Computed values

Bi1 In10 Sn4 [I4/m, No. 87] was studied in BLYP (remark: doubtful: it relaxed to a cell whose proportions differ from the given one's by over 8%), where its formation energy from the elements equals 0.01 eV per atom.
Al1 Ge2 Sr2 [C2/m, No. 12] was studied in r²SCAN, where its formation energy from the elements equals -0.55 eV per atom.
Mg1 P4 [P2₁/c, No. 14] was studied in r²SCAN, where its formation energy from the elements equals -0.40 eV per atom.
Within LDA, ordered GaP₀.₈Sb₀.₂ [Cm, No. 8] is found to have a formation energy from the elements of -0.34 eV per atom.
In2CrN3 [C2/m] was studied in HSE, where its formation energy from the elements equals 0.06 eV per atom.
Mg5RhAg4 [P4/mmm] was studied in r²SCAN, where its formation energy from the elements equals -0.28 eV per atom.
Ra2MgPtO6 [Fm-3m] was studied in r²SCAN, where its formation energy from the elements equals -2.01 eV per atom.
Cs1 Ga5 S6 Se3 Te3 Zn4 [P1, No. 1] was studied in r2SCAN+rVV10, where its formation energy from the elements equals -0.83 eV per atom.
O6 Rb1 Sc1 Se2 [P6₃mc, No. 186] was studied in rVV10, where its formation energy from the elements equals -1.86 eV per atom.
Within r²SCAN, Nb1 Sr1 Te5 W1 [P2₁/m, No. 11] is found to have a formation energy from the elements of -0.69 eV per atom.
Within BLYP, Ba1 In3 Pt1 [I4mm, No. 107] is found to have a formation energy from the elements of -0.61 eV per atom.
Ag1 Cr1 I4 [C2/m, No. 12] was studied in r2SCAN+U+rVV10, where its formation energy from the elements equals -0.42 eV per atom.
Within r²SCAN, O4 Pb1 Zr1 [I4₁md, No. 109] is found to have a formation energy from the elements of -2.29 eV per atom.
ordered SrZr₀.₅Ti₀.₅O₃ [C2/m, No. 12] was studied in HSE, where its formation energy from the elements equals -3.34 eV per atom.
S6 Sn1 Ti2 [P3̄m1, No. 164] was studied in r2SCAN+rVV10, where its formation energy from the elements equals -1.22 eV per atom.
Al1 C3 Sc3 [Pmma, No. 51] was studied in r²SCAN, where its formation energy from the elements equals -0.55 eV per atom.
AgPbAlTe3 [Cm] was studied in GGA-PBEsol, where its formation energy from the elements equals -0.21 eV per atom.
In1 La2 Si1 [Amm2, No. 38] was studied in HSE (remark: doubtful: it includes the strain energy of another functional's geometry), where its formation energy from the elements equals -0.70 eV per atom.
Within r²SCAN, Y2RhIrIn4 [Amm2] is found to have a formation energy from the elements of -0.70 eV per atom.
YRh2Si2 [I4/mmm] was studied in PET-OMat-S (machine-learned potential), where its formation energy from the elements equals -1.13 eV per atom.
Within r²SCAN, Al2 Ba1 Ga1 Mg1 [Imm2, No. 44] is found to have a formation energy from the elements of -0.33 eV per atom.
Within r²SCAN, Al4 Cu2 Zr3 [C2/m, No. 12] is found to have a formation energy from the elements of -0.48 eV per atom.
As3 Cs6 Ga1 [P2₁/m, No. 11] was studied in r2SCAN+rVV10, where its formation energy from the elements equals -0.62 eV per atom.
Within r²SCAN, Sc2Mn4Ga3C3 [C2/c] is found to have a formation energy from the elements of -0.41 eV per atom.